According to r2SCAN, tetragonal SrCu₈Zn₄ (I4/mmm) (remark: metallic, and in good metals electrons carry most of the heat) has a ratio of bulk modulus to shear modulus of 2.82, a longitudinal elastic wave velocity (vl) of 4.21 km s⁻¹, a shear sound velocity of 2.07 km s⁻¹, a mean sound velocity vm of 2.32 km s⁻¹, a characteristic Debye temperature Θ of 286 K and a glass limit of κ_lat of 0.79 W/m-K. According to r2SCAN, tetragonal SrPt₂Si₂ (P4/nmm) (remark: metallic, and in good metals electrons carry most of the heat) has a ratio of bulk modulus to shear modulus of 2.89, a longitudinal elastic wave velocity (vl) of 4.35 km s⁻¹, a shear sound velocity of 2.12 km s⁻¹, a mean sound velocity vm of 2.38 km s⁻¹, a characteristic Debye temperature Θ of 269 K and a glass limit of κ_lat of 0.69 W/m-K. At the r2SCAN level, orthorhombic CsOsO₃N (Pnma) shows a ratio of bulk modulus to shear modulus of 3.66, a longitudinal elastic wave velocity (vl) of 2.15 km s⁻¹, a shear sound velocity of 0.96 km s⁻¹, a mean sound velocity vm of 1.08 km s⁻¹, a characteristic Debye temperature Θ of 118 K and a glass limit of κ_lat of 0.30 W/m-K. At the r2SCAN level, Cu3GeSeS3 (Cm) (remark: metallic, and in good metals electrons carry most of the heat) shows a ratio of bulk modulus to shear modulus of 2.61, a longitudinal elastic wave velocity (vl) of 5.07 km s⁻¹, a shear sound velocity of 2.55 km s⁻¹, a mean sound velocity vm of 2.86 km s⁻¹, a characteristic Debye temperature Θ of 321 K and a glass limit of κ_lat of 0.80 W/m-K. At the r2SCAN level, orthorhombic Nb₂Pd₃Se₈ (Pbam) shows a ratio of bulk modulus to shear modulus of 1.45, a longitudinal elastic wave velocity (vl) of 2.79 km s⁻¹, a shear sound velocity of 1.67 km s⁻¹, a mean sound velocity vm of 1.85 km s⁻¹, a characteristic Debye temperature Θ of 192 K and a glass limit of κ_lat of 0.42 W/m-K. According to r2SCAN, hexagonal Ti₆AlSb₂ (P6̄2m) (remark: metallic, and in good metals electrons carry most of the heat) has a ratio of bulk modulus to shear modulus of 2.02, a longitudinal elastic wave velocity (vl) of 5.84 km s⁻¹, a shear sound velocity of 3.19 km s⁻¹, a mean sound velocity vm of 3.56 km s⁻¹, a characteristic Debye temperature Θ of 401 K and a glass limit of κ_lat of 0.98 W/m-K. At the r2SCAN level, Co8Cu (I4/mmm) (remark: metallic, and in good metals electrons carry most of the heat) shows a ratio of bulk modulus to shear modulus of 2.23, a longitudinal elastic wave velocity (vl) of 6.01 km s⁻¹, a shear sound velocity of 3.19 km s⁻¹, a mean sound velocity vm of 3.56 km s⁻¹, a characteristic Debye temperature Θ of 478 K and a glass limit of κ_lat of 1.4 W/m-K. According to r2SCAN, hexagonal Er₈CoGa₃ (P6₃mc) (remark: metallic, and in good metals electrons carry most of the heat) has a ratio of bulk modulus to shear modulus of 1.82, a longitudinal elastic wave velocity (vl) of 3.44 km s⁻¹, a shear sound velocity of 1.94 km s⁻¹, a mean sound velocity vm of 2.15 km s⁻¹, a characteristic Debye temperature Θ of 223 K and a glass limit of κ_lat of 0.49 W/m-K. At the r2SCAN+rVV10 level, triclinic C₁₃H₂₁NaO₄ (P1) shows a ratio of bulk modulus to shear modulus of 2.03, a longitudinal elastic wave velocity (vl) of 3.85 km s⁻¹, a shear sound velocity of 2.10 km s⁻¹, a mean sound velocity vm of 2.34 km s⁻¹, a characteristic Debye temperature Θ of 338 K and a glass limit of κ_lat of 1.1 W/m-K. According to r2SCAN, orthorhombic BiReO₄ (Cmcm) (remark: metallic, and in good metals electrons carry most of the heat) has a ratio of bulk modulus to shear modulus of 2.14, a longitudinal elastic wave velocity (vl) of 5.02 km s⁻¹, a shear sound velocity of 2.69 km s⁻¹, a mean sound velocity vm of 3.01 km s⁻¹, a characteristic Debye temperature Θ of 378 K and a glass limit of κ_lat of 1.0 W/m-K. At the r2SCAN level, orthorhombic Ti₃SiN (Cmcm) (remark: metallic, and in good metals electrons carry most of the heat) shows a ratio of bulk modulus to shear modulus of 1.58, a longitudinal elastic wave velocity (vl) of 8.57 km s⁻¹, a shear sound velocity of 5.02 km s⁻¹, a mean sound velocity vm of 5.57 km s⁻¹, a characteristic Debye temperature Θ of 705 K and a glass limit of κ_lat of 1.9 W/m-K. According to r2SCAN, Nb3VMo (C2/m) (remark: metallic, and in good metals electrons carry most of the heat) has a ratio of bulk modulus to shear modulus of 2.98, a longitudinal elastic wave velocity (vl) of 5.47 km s⁻¹, a shear sound velocity of 2.63 km s⁻¹, a mean sound velocity vm of 2.96 km s⁻¹, a characteristic Debye temperature Θ of 344 K and a glass limit of κ_lat of 0.91 W/m-K. At the r2SCAN level, orthorhombic La₂AuGa (Amm2) (remark: metallic, and in good metals electrons carry most of the heat) shows a ratio of bulk modulus to shear modulus of 3.95, a longitudinal elastic wave velocity (vl) of 3.07 km s⁻¹, a shear sound velocity of 1.34 km s⁻¹, a mean sound velocity vm of 1.51 km s⁻¹, a characteristic Debye temperature Θ of 148 K and a glass limit of κ_lat of 0.35 W/m-K. According to r2SCAN+U, triclinic Mn₅OF₁₁ (P1) has a ratio of bulk modulus to shear modulus of 1.40, a longitudinal elastic wave velocity (vl) of 4.08 km s⁻¹, a shear sound velocity of 2.46 km s⁻¹, a mean sound velocity vm of 2.72 km s⁻¹, a characteristic Debye temperature Θ of 342 K and a glass limit of κ_lat of 0.89 W/m-K. At the r2SCAN level, orthorhombic TiRhAu (Imm2) (remark: metallic, and in good metals electrons carry most of the heat) shows a ratio of bulk modulus to shear modulus of 3.43, a longitudinal elastic wave velocity (vl) of 4.53 km s⁻¹, a shear sound velocity of 2.08 km s⁻¹, a mean sound velocity vm of 2.34 km s⁻¹, a characteristic Debye temperature Θ of 278 K and a glass limit of κ_lat of 0.77 W/m-K. At the r2SCAN+rVV10 level, rhombohedral SrCaCuAl (R3m) (remark: metallic, and in good metals electrons carry most of the heat) shows a ratio of bulk modulus to shear modulus of 2.88, a longitudinal elastic wave velocity (vl) of 3.47 km s⁻¹, a shear sound velocity of 1.69 km s⁻¹, a mean sound velocity vm of 1.90 km s⁻¹, a characteristic Debye temperature Θ of 180 K and a glass limit of κ_lat of 0.39 W/m-K.